Calculated properties

## Ti3Sn [Fm-3m]
PET-OMat-S (machine-learned potential) results
conventional cell volume (16 atoms): 288.5 Å³
volume per atom: 18.03 Å³

## rhombohedral SbI3 [R-3]
PET-OMAD-S+D3(BJ) (machine-learned potential) results
unit-cell volume (hexagonal axes, Z = 6): 869.4 Å³

## NbWO4 [Cmmm]
PBE results
cell volume (12 atoms): 139.0 Å³

## Rb2HgCdF6 [Fm-3m]
r²SCAN results
cell volume V: 718.4 Å³
number of formula units Z: 4
volume per atom: 17.96 Å³

## Sr2HfSe4 [I4/mmm]
r²SCAN results
conventional cell volume: 411.7 Å³
number of atoms in the cell: 14

## NaAlTe2 [I4/mcm]
PBEsol results
cell volume V (16 atoms): 447.3 Å³

## In3AlAs4 [R3m]
PBEsol results
cell volume V (hexagonal axes): 644.1 Å³
number of formula units Z: 3

## BiNbO4 [I41/amd]
LAK results
volume of the unit cell: 388.5 Å³
number of formula units Z: 4

## RbNaTa2O6 [P4/mmm]
r²SCAN results
volume of the unit cell: 126.8 Å³
number of formula units Z: 1

## Zr2N [I41/amd]
HSE06 results
unit-cell volume: 194.5 Å³
number of formula units Z: 4

## LaCuAl2Ga [Fmm2]
PBEsol results
volume of the unit cell: 377.2 Å³
number of atoms in the cell: 20

## Be10Si3O16 [Pmn21]
r²SCAN results
unit cell volume (Z = 2): 473.3 Å³
volume per atom: 8.160 Å³

## Mg4SSeTe2 [Cm]
PBEsol results
unit cell volume: 456.7 Å³
number of atoms in the cell: 16

## AcCrPoO6 [P-31c]
r²SCAN results
conventional cell volume (18 atoms): 265.1 Å³

## Hf2TaTe6 [C2/m]
rev-vdW-DF2 results
volume of the unit cell (Z = 2): 514.9 Å³
volume per atom: 28.61 Å³

## calcite-type FeBO3
r2SCAN0 results
volume of the conventional unit cell (hexagonal axes): 264.3 Å³
number of atoms in the cell: 30